Simulation summary

* HfNi5P4 (Immm): DFT (r2SCAN) colour CIELAB (L*) 76, colour CIELAB (a*) -2, colour CIELAB (b*) 4, colour CIELAB (C*) 5
* Ti3Co2In (P4/mmm): DFT (r2SCAN) colour CIELAB (L*) 76, colour CIELAB (a*) -1, colour CIELAB (b*) -2, colour CIELAB (C*) 3
* SrPd4In8 (I4/mmm): DFT (r2SCAN) field gradient Vzz (Sr) 2.56 ×10²¹ V/m², field gradient's asymmetry (Sr) 0.00, quadrupole coupling size (Sr) 18.9 MHz, highest NQR line (Sr) 3.15 MHz, field gradient Vzz (Pd) -4.07 ×10²¹ V/m², field gradient's asymmetry (Pd) 0.02
* δ-Al3Ni2 (P-3m1), +0.75% [1-100]/[0001] shear strain: AM05 density of states within about 0.2 eV of the Fermi level 0.259 states/eV per atom, energy relative to the unstrained cell 0.214 meV/atom, shear stress 0.690 GPa